First-principles data

(1 1 0) monoclinic MoDyO4Cl surface (C2/m), outermost layer Cl, subsurface O, from the bulk band edges by DFT-r2SCAN (remark: 4f levels left out) → surface electron affinity 5.68 eV
tetragonal In3AgAs2S2 (P-4m2), point defect P_As, 1 in 8 by DFT-PBEsol → substitution energy -0.05 eV
tetragonal Ga7AuLa2 (P4mm) by DFT-r2SCAN → plasma frequency 3.18 eV, rms Fermi velocity 5.39 ×10⁵ m/s, resistivity times mean free path 29.6 ×10⁻¹⁶ Ω m², lowest plasma frequency 2.58 eV, highest plasma frequency 3.44 eV, resistivity times mean free path along best axis 25.9 ×10⁻¹⁶ Ω m²
Sm3Au3Bi4 (I-43d), Mg on Sm's site by r2SCAN+rVV10 with HSE06 band edges (remark: 4f levels left out) → transition level above valence band (0/-1) 0.01 eV, transition level below conduction band (0/-1) 0.76 eV
rhombohedral Tl2NaAsI6 (R3) by r2SCAN+rVV10 → energy above hull 60 meV/atom, cohesive energy 2.37 eV/atom, density 5.47 g/cm³, formation energy with spin-orbit coupling -0.567 eV/atom
AgCN4H4 (P-1) by DFT-HSE06 → calculated band gap 4.09 eV
(1 0 0) tetragonal AlCd2AgSe4 surface (I-42m), 15.0 Å film by DFT (LDA) → surface electron affinity 5.29 eV
rhombohedral PtGa2SrO6 (R-3) by BEEF-vdW → hole mass (harmonic mean over directions) 2.437 m_e, median energy of the optical transitions 6.183 eV
rock-salt CaSe (Fm-3m), Ca vacancy by r2SCAN+rVV10 with HSE06 band edges → zero phonon line (electron capture at charge -1) 2.13 eV, relaxation energy (electron capture at charge -1) 0.45 eV, mean phonon energy (electron capture at charge -1) 26 meV, lower bound on the Huang Rhys factor (electron capture at charge -1) 16.9, classical barrier to nonradiative capture (electron capture at charge -1) 1.59 eV, emission peak if radiative (electron capture at charge -1) 1.68 eV
rhombohedral SrTiO3 (strontium titanate) (R-3c), point defect V_O, in the growth that favours it most by r2SCAN with HSE06 band edges (remark: further charges may be stable; By its imaginary polar vibration the perfect crystal would distort at 0 K, and these numbers are for the undistorted form) → formation energy with Fermi level at valence band top (charge +2) -6.46 eV, formation energy with Fermi level at valence band top (charge +1) -3.06 eV, formation energy with Fermi level at valence band top (charge 0) 0.34 eV
monoclinic K2(HCO3)F·H2O (P2_1/m), conduction-band electrons by HSE06 + spin-orbit coupling → Seebeck coefficient at 300 K (doping 1e+18 per cm³) -428 μV/K, Seebeck coefficient at 300 K (doping 1e+19 per cm³) -235 μV/K, Seebeck coefficient at 300 K (doping 1e+20 per cm³) -81 μV/K
triclinic TiCsPS5 (P-1) by r2SCAN+rVV10 → mean Bader basin volume (Cs) 35.8 Å³, mean Bader basin volume (Ti) 9.0 Å³, mean Bader basin volume (P) 9.8 Å³, mean Bader basin volume (S) 31.0 Å³